Simulation summary

- stannite-type Cu2CdSiTe4: the study of doping limits (r²SCAN, against HSE06's band edges) n-type doping limit (E_CBM − E_F) 0.70 eV, E_pin(p-type) − E_VBM -0.05 eV